Simulation summary

r2SCAN+D3(BJ) predicts that P2S3 in Pnma has a unit-cell volume (Z = 4) of 406.9 Å³ and a volume per atom of 20.35 Å³.
r2SCAN-L gives cubic V7Rh in Im-3m a unit cell volume of 213.2 Å³ and a number of formula units Z of 2.
DFT-HSE06 predicts that tetragonal Rb2AgVCl6 in I4/m has a volume of the conventional unit cell (Z = 2) of 537.4 Å³.
DFT-r2SCAN gives trigonal Hf2O in P-3m1 a conventional cell volume of 45.66 Å³ and a number of formula units Z of 1.